| Crystal | Space group | Method | Result |
|---|---|---|---|
| Mo2Ge3 | C2/m | r2SCAN | conventional cell volume 338.5 Å³; number of atoms in the cell 20; volume per atom 16.93 Å³ |
| Au₂InSn | P4/mmm | r2SCAN | cell volume 85.18 Å³; number of atoms in the cell 4 |
| In₂B₂SbAs₂P | Pmm2 | PBE | cell volume V (8 atoms) 171.7 Å³ |
| Mg₂Hg₂ZnSe₅ | Imm2 | r2SCAN-L | conventional cell volume 539.8 Å³; number of formula units Z 2; volume per atom 26.99 Å³ |
| Hf₅Al₂C₃ | R3̄m | PET-OMAD-S (machine-learned potential) | unit cell volume (hexagonal axes, 30 atoms) 465.9 Å³ |
| Mg₃N₂ | P6₃/mmc | PBEsol | volume of the unit cell (10 atoms) 125.8 Å³ |
| InB₃P₄ | Cm | HISS | unit cell volume (16 atoms) 230.2 Å³; volume per atom 14.39 Å³ |
| FeZn | P4/mmm | r2SCAN | unit cell volume (2 atoms) 25.02 Å³; volume per atom 12.51 Å³ |
| ordered Ga₀.₅Al₀.₅P | P3m1 | GFN1-xTB (tight binding) | unit cell volume (4 atoms) 87.69 Å³ |
| Cs3Au3As2 | R-3m | r2SCAN+rVV10 | volume of the unit cell (hexagonal axes) 775.7 Å³; number of atoms in the cell 24 |
| NaCl-type MgSe | - | LDA | volume of the conventional unit cell (8 atoms) 156.6 Å³ |
| Pb₂ZrTiO₆ | P4mm | PBE | conventional cell volume (10 atoms) 142.7 Å³ |